Task: estimate the HSE06 result for BiGaSe₄ [Cmmm] (remark: doubtful: it relaxed to a cell whose proportions differ from the given one's by over 8%).
Answer: lowest Γ-point phonon frequency excluding acoustic modes (imaginary reported as negative) -58.45 1/cm

Q: What does MACE-MPA-0 (machine-learned potential) give for GeNi₂PdPtSi [P4mm] ([110] axis strained by -2.4%, remaining dimensions unchanged)?
A: The lowest Γ-point phonon frequency excluding acoustic modes (imaginary reported as negative) is 81.90 1/cm.

Q: What does r²SCAN+D3(BJ) give for Ge₃S₅Se [R3] (keeping the Pt₃SeS₅ lattice)?
A: The lowest Γ-point phonon frequency excluding acoustic modes (imaginary reported as negative) is 103.5 1/cm.

Q: What does SevenNet-0 (machine-learned potential) give for Ba₂HN₂ [C2/c] (-1% biaxial strain parallel to (001))?
A: The lowest Γ-point phonon frequency excluding acoustic modes (imaginary reported as negative) is 66.36 1/cm.

Task: estimate the PBEsol result for BaO₃Pd [C2/m].
Answer: lowest Γ-point phonon frequency excluding acoustic modes (imaginary reported as negative) 54.49 1/cm, one-third of the trace of the high-frequency dielectric tensor 5.813 and direction-averaged n(0) 2.411

Q: What does HSE06 give for ordered Sn₀.₁Si₀.₃Ge₀.₆ [Cm] (at p = 4 GPa)?
A: The lowest Γ-point phonon frequency excluding acoustic modes (imaginary reported as negative) is 69.02 1/cm.

Q: What does PBEsol give for AcBiRb₂S₄ [P2/m] (at p = 4 GPa)?
A: The lowest Γ-point phonon frequency excluding acoustic modes (imaginary reported as negative) is 47.19 1/cm.

Q: What does PET-MAD-S 1.6 (machine-learned potential) give for CoSi₂Zr₂ [C2/m] (uniaxially strained by +1.6% along [010])?
A: The lowest Γ-point phonon frequency excluding acoustic modes (imaginary reported as negative) is 119.4 1/cm.

Q: What does PBEsol give for Zr4InSiC2 [P-6m2]?
A: The lowest Γ-point phonon frequency excluding acoustic modes (imaginary reported as negative) is 72.61 1/cm.

Q: What does EAM (force field) give for gamma′-Co₃Ti?
A: The lowest Γ-point phonon frequency excluding acoustic modes (imaginary reported as negative) is 175.6 1/cm.

Q: What does MACE-MPA-0 (machine-learned potential) give for HfCo2Ni2In3 [P-4m2]?
A: The lowest Γ-point phonon frequency excluding acoustic modes (imaginary reported as negative) is 87.85 1/cm.

Q: What does PET-OMat-S (machine-learned potential) give for WRu2Ge [P4/mmm]?
A: The lowest Γ-point phonon frequency excluding acoustic modes (imaginary reported as negative) is 112.5 1/cm.

Q: What does r²SCAN give for AgClSSr [P4/nmm] ([001] axis strained by +2.4%, remaining dimensions unchanged)?
A: The lowest Γ-point phonon frequency excluding acoustic modes (imaginary reported as negative) is 33.61 1/cm, the one-third of the trace of the high-frequency dielectric tensor is 5.030 and the direction-averaged n(0) is 2.243.

Task: estimate the PBEsol result for InAl6Sb3As4 [C2/m] (at 4 GPa).
Answer: lowest Γ-point phonon frequency excluding acoustic modes (imaginary reported as negative) 47.08 1/cm

Task: estimate the HSE06 result for La₂MgY [P4mm].
Answer: lowest Γ-point phonon frequency excluding acoustic modes (imaginary reported as negative) 64.44 1/cm

Q: What does r²SCAN give for Co₂Ga₃Mn [P4/mmm]?
A: The lowest Γ-point phonon frequency excluding acoustic modes (imaginary reported as negative) is 109.3 1/cm.

Task: estimate the rev-vdW-DF2 result for 1T-tantalum(IV) selenide (uniaxially strained by -2% along [1-100]).
Answer: lowest Γ-point phonon frequency excluding acoustic modes (imaginary reported as negative) 147.5 1/cm

Q: What does PBEsol give for Co₄Si₄TaZr [Cmmm]?
A: The lowest Γ-point phonon frequency excluding acoustic modes (imaginary reported as negative) is 103.1 1/cm.

Task: estimate the r²SCAN+rVV10 result for ordered MoS₀.₅Se₁.₅ [P-3m1].
Answer: lowest Γ-point phonon frequency excluding acoustic modes (imaginary reported as negative) -249.6 1/cm

Task: estimate the r²SCAN+D3(BJ) result for YNbO4 [P2/c] (at 7.5 GPa).
Answer: lowest Γ-point phonon frequency excluding acoustic modes (imaginary reported as negative) 149.5 1/cm, one-third of the trace of the high-frequency dielectric tensor 4.631 and direction-averaged n(0) 2.152

Q: What does HSE06 give for NaPRb₂ [P6₃/mmc] (+1.5% biaxial strain parallel to (0001))?
A: The lowest Γ-point phonon frequency excluding acoustic modes (imaginary reported as negative) is 52.60 1/cm.

Task: estimate the GFN1-xTB (tight binding) result for Cu₆Ni [R-3m].
Answer: lowest Γ-point phonon frequency excluding acoustic modes (imaginary reported as negative) 57.36 1/cm

Task: estimate the HISS result for C49 zirconium disilicide.
Answer: lowest Γ-point phonon frequency excluding acoustic modes (imaginary reported as negative) 161.8 1/cm

Q: What does r²SCAN give for ordered MgS₀.₅Te₀.₅ [P3m1]?
A: The lowest Γ-point phonon frequency excluding acoustic modes (imaginary reported as negative) is 66.79 1/cm, the directionally averaged lattice thermal conductivity κL at 300 K is 11.71 W/(m K), the κL perpendicular to c at 300 K is 12.81 W/(m K), the c-axis κ_lat at 300 K is 9.490 W/(m K) and the average lattice thermal conductivity of the isotopically pure crystal at 300 K is 12.40 W/(m K).

Q: What does PBEsol give for famatinite Cu₃S₄Sb (+2.4% equibiaxial strain in (100), other strain components zero)?
A: The lowest Γ-point phonon frequency excluding acoustic modes (imaginary reported as negative) is 80.03 1/cm.

Task: estimate the PBEsol result for yttrium hypocarbide electride [R-3m].
Answer: lowest Γ-point phonon frequency excluding acoustic modes (imaginary reported as negative) 135.2 1/cm

Q: What does BEEF-vdW give for RuRh3 [Cmmm]?
A: The lowest Γ-point phonon frequency excluding acoustic modes (imaginary reported as negative) is 117.7 1/cm.

Task: estimate the HSE06 result for As₄Ba₃Cd₂Hg₂ [P-3m1].
Answer: lowest Γ-point phonon frequency excluding acoustic modes (imaginary reported as negative) -31.50 1/cm

Q: What does PBEsol give for LiCu3TiSe4 [P-43m]?
A: The lowest Γ-point phonon frequency excluding acoustic modes (imaginary reported as negative) is 67.33 1/cm, the one-third of the trace of the high-frequency dielectric tensor is 7.900, the direction-averaged n(0) is 2.811 and the optical birefringence (extraordinary minus ordinary) is 0.000.

Task: estimate the r²SCAN result for LaScO₃ (lanthanum scandium oxide) [P-6m2].
Answer: lowest Γ-point phonon frequency excluding acoustic modes (imaginary reported as negative) 104.5 1/cm, directionally averaged lattice thermal conductivity κL at 300 K 10.31 W/(m K), κL perpendicular to c at 300 K 9.187 W/(m K), c-axis κ_lat at 300 K 12.57 W/(m K) and average lattice thermal conductivity of the isotopically pure crystal at 300 K 10.32 W/(m K)

Q: What does GFN1-xTB (tight binding) give for C₄Ti₂V₃ [C2/m]?
A: The lowest Γ-point phonon frequency excluding acoustic modes (imaginary reported as negative) is 166.5 1/cm.

Q: What does MACE-MPA-0 (machine-learned potential) give for CHf₃N₂Zr [I4mm]?
A: The lowest Γ-point phonon frequency excluding acoustic modes (imaginary reported as negative) is 110.5 1/cm.